Simulation summary

formula & space group & theory & result \\
\hline
Cu$_{3}$Sn intermetallic & P6$_{3}$/mmc & DFT (r2SCAN) & plasma energy ħω_p along a 7.4 eV; c-axis plasma frequency 7.4 eV \\
HoCd$_{3}$ intermetallic & Cmcm & DFT (r2SCAN) & plasma energy ħω_p along a 4.0 eV; plasma frequency along the b axis 4.7 eV; c-axis plasma frequency 5.5 eV \\
LiCaSn & P-6m2 & PBEsol+SOC & plasma energy ħω_p along a 2.4 eV; c-axis plasma frequency 2.3 eV \\
Ca$_{2}$In intermetallic & Pnma & DFT (r2SCAN) & plasma energy ħω_p along a 2.1 eV; plasma frequency along the b axis 1.9 eV; c-axis plasma frequency 1.5 eV \\
rocksalt PY & Fm$\bar{3}$m & DFT (r2SCAN) & plasma frequency 1.7 eV; root mean square electron velocity on the Fermi surface 0.59 ×10⁶ m/s; total DOS at the Fermi level (both spins) 0.07 per eV per atom; EPC constant λ 0.10; transport e-ph coupling strength (λ$_{tr}$) 0.10; phonon energy ħω where cumulative λ$_{tr}$(ω) reaches λ$_{tr}$/2 30 meV \\
SmAuAl intermetallic & Pnma & DFT (r2SCAN) & plasma frequency 3.4 eV; root mean square electron velocity on the Fermi surface 0.40 ×10⁶ m/s; logarithmic moment ω$_{ln}$ of the Eliashberg function 11 meV; α²F(ω)/ω-weighted RMS phonon energy 16 meV; λ⟨ω²⟩ 130 meV²; phonon energy at 50% of the integrated e-ph coupling strength λ 10 meV \\
strontium iridium phosphide SrIrP & P2$_{1}$3 & PBEsol+SOC & plasma frequency 2.3 eV; root mean square electron velocity on the Fermi surface 0.44 ×10⁶ m/s; logarithmic moment ω$_{ln}$ of the Eliashberg function 16 meV; α²F(ω)/ω-weighted RMS phonon energy 25 meV; λ⟨ω²⟩ 160 meV²; phonon energy at 50% of the integrated e-ph coupling strength λ 15 meV \\
Co$_{2}$Pd intermetallic & I4/mmm & DFT (PBEsol) & plasma frequency of the majority-spin carriers 5.2 eV; Fermi-level DOS of majority-spin electrons 0.17 per eV per atom; majority-spin electron–phonon coupling constant λ 0.10; λ$_{tr}$ (majority spin) 0.081; ω$_{p}$ for minority-spin electrons 3.8 eV; density of states at the Fermi energy in the minority spin channel 0.59 per eV per atom \\
L12 Pt$_{3}$Zr & - & DFT (r2SCAN) & plasma frequency 2.3 eV; root mean square electron velocity on the Fermi surface 0.53 ×10⁶ m/s; total DOS at the Fermi level (both spins) 0.12 per eV per atom; EPC constant λ 0.06; transport e-ph coupling strength (λ$_{tr}$) 0.06; phonon energy ħω where cumulative λ$_{tr}$(ω) reaches λ$_{tr}$/2 14 meV \\
strontium ruthenium arsenide SrRu$_{2}$As$_{2}$ & I4/mmm & DFT (r2SCAN) & plasma frequency 3.4 eV; root mean square electron velocity on the Fermi surface 0.53 ×10⁶ m/s; total DOS at the Fermi level (both spins) 0.32 per eV per atom; EPC constant λ 0.34; transport e-ph coupling strength (λ$_{tr}$) 0.39; phonon energy ħω where cumulative λ$_{tr}$(ω) reaches λ$_{tr}$/2 9.3 meV \\
SrAg intermetallic & Pnma & DFT (r2SCAN) & plasma frequency 3.5 eV; root mean square electron velocity on the Fermi surface 0.52 ×10⁶ m/s; logarithmic moment ω$_{ln}$ of the Eliashberg function 8.5 meV; α²F(ω)/ω-weighted RMS phonon energy 9.9 meV; λ⟨ω²⟩ 20 meV²; phonon energy at 50% of the integrated e-ph coupling strength λ 9.3 meV \\
BNZr$_{4}$ & Imma & DFT (r2SCAN) & plasma energy ħω_p along a 2.9 eV; plasma frequency along the b axis 2.6 eV; c-axis plasma frequency 2.5 eV \\
BaRhCuZn & R3m & DFT (r2SCAN) & plasma frequency 4.4 eV; root mean square electron velocity on the Fermi surface 0.58 ×10⁶ m/s; total DOS at the Fermi level (both spins) 0.51 per eV per atom; EPC constant λ 0.37; transport e-ph coupling strength (λ$_{tr}$) 0.36; phonon energy ħω where cumulative λ$_{tr}$(ω) reaches λ$_{tr}$/2 9.4 meV \\
La$_{3}$Pt$_{2}$CuIn$_{3}$ intermetallic & P$\bar{6}$2m & PBEsol+SOC & plasma energy ħω_p along a 2.3 eV; c-axis plasma frequency 4.7 eV \\
tungsten germanide WGe$_{2}$ & Pnma & PBEsol+SOC & plasma frequency 1.5 eV; root mean square electron velocity on the Fermi surface 0.31 ×10⁶ m/s; logarithmic moment ω$_{ln}$ of the Eliashberg function 20 meV; α²F(ω)/ω-weighted RMS phonon energy 23 meV; λ⟨ω²⟩ 54 meV²; phonon energy at 50% of the integrated e-ph coupling strength λ 23 meV \\
antiperovskite InNSc$_{3}$ & - & DFT (r2SCAN) & plasma frequency 3.0 eV; root mean square electron velocity on the Fermi surface 0.36 ×10⁶ m/s; logarithmic moment ω$_{ln}$ of the Eliashberg function 30 meV; α²F(ω)/ω-weighted RMS phonon energy 35 meV; λ⟨ω²⟩ 210 meV²; phonon energy at 50% of the integrated e-ph coupling strength λ 29 meV \\
Sc3Sb2Te & P63/mmc & PBEsol+SOC & plasma frequency 2.8 eV; root mean square electron velocity on the Fermi surface 0.46 ×10⁶ m/s; total DOS at the Fermi level (both spins) 0.35 per eV per atom; EPC constant λ 0.15; transport e-ph coupling strength (λ$_{tr}$) 0.19; phonon energy ħω where cumulative λ$_{tr}$(ω) reaches λ$_{tr}$/2 23 meV \\
iridium silicide Ir$_{3}$Si & I4/mcm & DFT (r2SCAN) & plasma frequency 2.6 eV; root mean square electron velocity on the Fermi surface 0.22 ×10⁶ m/s; logarithmic moment ω$_{ln}$ of the Eliashberg function 16 meV; α²F(ω)/ω-weighted RMS phonon energy 20 meV; λ⟨ω²⟩ 190 meV²; phonon energy at 50% of the integrated e-ph coupling strength λ 17 meV \\
Ir$_{4}$PSi & P4/mmm & DFT (r2SCAN) & plasma energy ħω_p along a 8.5 eV; c-axis plasma frequency 8.4 eV \\
cobalt iron silicide Co$_{2}$FeSi & P4/mmm & DFT (PBEsol) & plasma frequency of the majority-spin carriers 4.0 eV; Fermi-level DOS of majority-spin electrons 0.18 per eV per atom; majority-spin electron–phonon coupling constant λ 0.22; λ$_{tr}$ (majority spin) 0.25; ω$_{p}$ for minority-spin electrons 2.4 eV; density of states at the Fermi energy in the minority spin channel 0.40 per eV per atom \\